First-principles data

Within hybrid DFT (HSE06), a complex of O incorporated on the P sublattice and H at an interstitial site in cubic indium monophosphide (F4̄3m, no. 216) (remark: O_P–H_i(0) has rearranged away from the named sites; shallow levels aren't counted) is found to have a lower limit of the stable charge-state range of 0 e.
Within hybrid DFT (HSE06), S on N's site next to a vacancy of N in BN (F-43m) (remark: S_N–v_N(-2) can rearrange into a lower defect; S_N–v_N(-2) has rearranged away from the named sites; S_N–v_N can rearrange into a lower defect; shallow levels aren't counted) is found to have a lower limit of the stable charge-state range of -2 e.
A complex of Hf incorporated on the In sublattice and an In vacancy in indium gallium zinc oxide (InGaZnO₄) (P2/m, no. 10) (modeled as an ordered alloy) was studied in hybrid DFT (HSE06) (remark: Hf_In–v_In can rearrange into a lower defect; shallow levels aren't counted), where its lower limit of the stable charge-state range equals -2 e.